Calculated properties

Mn$_{3}$TiN$_{4}$ [#121] by DFT-r2SCAN (remark: the magnetic order is undecided) → total magnetic moment 3.00 μB per formula unit